First-principles data

With r2SCAN shifted to the HSE06 gap, we obtain for tetragonal Ba$_2$PuSbO$_6$ [I4/m] a theoretical absorption onset relative to the band gap of 0.10 eV, a direct absorption onset at α = 10 μm⁻¹ of 2.92 eV, a direct-transition absorption coefficient α(589 nm) of 0.00 per μm and an ideal solar conversion efficiency of a 0.5 micron thick PV cell without phonon-assisted absorption of 7.3 %.

With r2SCAN, we obtain for orthorhombic magnesium silver arsenide MgAgAs [Pnma] an electric field gradient (EFG) V$_{zz}$ at arsenic nuclei of 8.53 ×10²¹ V/m², an EFG asymmetry parameter η at the As site of 0.29, an abs(C$_Q$) for As of 64.2 MHz and a highest ν$_{NQR}$(As) of 32.5 MHz.

With r2SCAN, we obtain for rhombohedral intermetallic Ir$_2$Pt$_3$ [R$\bar{3}$m] a formation energy from the elements of 0.01 eV per atom.

Calculations on the arsenic vacancy ($\mathrm{V_{As}}$) in tetragonal ordered Mg$_{0.5}$Cd$_{0.5}$SiAs$_2$ [I$\bar{4}$] with HSE06 yield a (+3/+2) charge transition level above the VBM of 0.13 eV, a (+3/+2) charge transition level below the CBM of 1.75 eV, a (+2/+1) charge transition level above the VBM of 0.18 eV, a (+2/+1) charge transition level below the CBM of 1.71 eV, a (+1/0) charge transition level above the VBM of 0.71 eV and a (+1/0) charge transition level below the CBM of 1.18 eV.

Calculations on Mg5RhPt4 [P4/mmm] with r2SCAN yield a N_4d(E$_F$) of Rh in states/(eV·Rh atom) of 0.32 and a N_5d(E$_F$) of Pt in states/(eV·Pt atom) of 0.26.

With r2SCAN, we obtain for SrGe2B2O8 [Pnma] a high-frequency dielectric constant ε$_∞$ of 2.90, an ε$_{ionic}$ of 4.56, an optical index n of 1.70, an optical birefringence of 0.016, a R (below E$_g$) of 0.068 and a clamped-ion polarisability of 14.3 Å³ per formula unit.

With r2SCAN+rVV10, we obtain for monoclinic GeP (calculated at 600 K) a lattice contribution to the thermal conductivity of 11 W/(m·K), a lattice thermal conductivity κ$_{pure}$ of isotopically pure material of 12 W/(m·K), a κ$_{lat}$ (grain size 100 nm) of 6.7 W/(m·K), a phonon thermal diffusivity of 5.9 mm²/s, an isochoric heat capacity per unit volume of 1.87 MJ/(m³ K) and a heat-capacity-weighted anharmonic linewidth (% of frequency) of 0.83.

Calculations on rhombohedral La$_8$Ge$_3$Te$_4$S [R$\bar{3}$m] with r2SCAN+rVV10 yield an interband contribution to ε$_2$ at 0.5 eV of 2.4, an interband contribution to ε$_2$ at 0.75 eV of 1.3, an interband contribution to ε$_2$ at 1 eV of 3.6, an interband contribution to ε$_2$ at 1.25 eV of 8.4, an interband contribution to ε$_2$ at 1.5 eV of 8.9 and an interband contribution to ε$_2$ at 2 eV of 7.0.

With r2SCAN+rVV10, we obtain for LaY4Sb5 [Immm] an absorption cross section per unit volume of a small sphere in water from 400 to 700 nm of 12 μm²/μm³ and an absorption cross section per unit volume of a small sphere in water from 700 to 1350 nm of 4.6 μm²/μm³.

With r2SCAN, we obtain for Sr2LaNi9 [R-3m] a shortest Ni–Ni bond length of 2.41 angstrom, a NN La–Ni separation of 2.92 angstrom and a NN Sr–Ni separation of 2.97 angstrom.

With PBEsol+DMFT, we obtain for orthorhombic intermetallic Zr$_2$PtNi [Amm2] a long-time d-shell moment in the paramagnet (maximum over sites) of 0.026 μ_B, a max. instantaneous d moment of 1.046 μ_B and a quasiparticle mass renormalization of 1.049.

With LDA, we obtain for silver incorporated on the gold sublattice ($\mathrm{Ag_{Au}}$) in hexagonal intermetallic BaAuCu [P$\bar{6}$m2] (1/8 substitution) (remark: doubtful) a density of states within about 0.4 eV of the Fermi energy of 0.394 states/eV per atom.

Calculations on a neutral Sn vacancy in Nb5MoSn2 [P-4m2] (32-atom cell) with HSE06 yield a density of states within about 0.4 eV of the Fermi energy of 0.766 states/eV per atom.

With r2SCAN, we obtain for monoclinic Li$_3$Sc(BO$_3$)$_2$ [P2$_1$/c] an elastic modulus c$_{44}$ of 53.7 GPa, an elastic modulus c$_{55}$ of 62.9 GPa, an elastic modulus c$_{66}$ of 34.1 GPa, an elastic modulus c$_{15}$ of -0.2 GPa, an elastic modulus c$_{25}$ of 2.4 GPa and an elastic modulus c$_{35}$ of -7.6 GPa.

With r2SCAN+rVV10, we obtain for TlGaSnSe3 [Cmcm] an electric field gradient (EFG) V$_{zz}$ at tin nuclei of 3.61 ×10²¹ V/m².

With r2SCAN + SOC, we obtain for electrons as charge carriers in corundum-type Mg$_4$Nb$_2$O$_9$ a Seebeck coefficient at 900 K and a carrier concentration of 1e+18 cm⁻³ of -731 μV K⁻¹, a Seebeck coefficient at 900 K and a carrier concentration of 1e+19 cm⁻³ of -533 μV K⁻¹ and a Seebeck coefficient at 900 K and a carrier concentration of 1e+20 cm⁻³ of -337 μV K⁻¹.